Computed values

At the PBEsol level, orthorhombic potassium scandium hafnium oxide KScHf<sub>2</sub>O<sub>6</sub> (No. 25) shows a unit cell volume of 135.8 Å³, a number of formula units Z of 1 and a volume per atom of 13.58 Å³.
At the r2SCAN+rVV10 level, Ca4Bi2O (I4/mmm) shows a unit cell volume (14 atoms) of 365.3 Å³.
At the r2SCAN level, trigonal ordered Mg<sub>0.5</sub>Zn<sub>0.5</sub>O (No. 164) shows a unit cell volume (12 atoms) of 114.2 Å³.
According to PBEsol, antiperovskite Sr3PbO (Pm-3m) has a unit cell volume of 134.0 Å³ and a number of atoms in the cell of 5.
At the HSE03+SOC level, orthorhombic W-Ru-Cu compound WRuCu<sub>2</sub> (No. 38) shows a unit cell volume (Z = 4) of 212.3 Å³ and a volume per atom of 13.27 Å³.
According to MACE-MPA-0 (machine-learned potential), tetragonal Fe-Ni-Cu compound FeNiCu<sub>2</sub> (No. 119) has a unit cell volume (8 atoms) of 93.95 Å³.
According to PBEsol, tetragonal cesium lithium zinc selenide CsLiZnSe<sub>2</sub> (No. 119) has a unit cell volume (10 atoms) of 248.1 Å³ and a volume per atom of 24.81 Å³.
According to r2SCAN+rVV10, rhombohedral ordered MgSe<sub>0.5</sub>S<sub>0.5</sub> (No. 166) has a unit cell volume (hexagonal axes) of 226.3 Å³ and a number of atoms in the cell of 12.
According to PET-MAD-S 1.6 (machine-learned potential), trigonal strontium cadmium nitride SrCd<sub>2</sub>N<sub>2</sub> (No. 164) has a unit cell volume (5 atoms) of 82.78 Å³.
At the PET-OMAD-S (machine-learned potential) level, tetragonal barium magnesium silicide BaMg<sub>2</sub>Si<sub>2</sub> (No. 139) shows a unit cell volume of 232.5 Å³, a number of formula units Z of 2 and a volume per atom of 23.25 Å³.
According to r2SCAN, orthorhombic Ir<sub>2</sub>MgRhSn<sub>2</sub>Y<sub>3</sub> (No. 38) has a unit cell volume (Z = 2) of 377.3 Å³ and a volume per atom of 20.96 Å³.
At the r2SCAN+rVV10 level, monoclinic GeScTe<sub>3</sub> (No. 11) shows a unit cell volume (10 atoms) of 296.7 Å³.
At the PBE level, tetragonal rubidium manganese antimonide RbMnSb (No. 129) shows a unit cell volume of 188.9 Å³ and a number of formula units Z of 2.
At the r2SCAN+rVV10 level, triclinic potassium lead copper bromide KPbCu<sub>2</sub>Br<sub>6</sub> (No. 1) shows a unit cell volume of 266.4 Å³, a number of formula units Z of 1 and a volume per atom of 26.64 Å³.
According to BLYP, orthorhombic CSc<sub>4</sub>Se<sub>3</sub> (No. 65) has a unit cell volume (Z = 2) of 312.2 Å³.
At the PBEsol level, monoclinic rubidium sodium bromide Rb<sub>2</sub>Na<sub>3</sub>Br<sub>5</sub> (No. 12) shows a unit cell volume of 638.3 Å³, a number of formula units Z of 2 and a volume per atom of 31.92 Å³.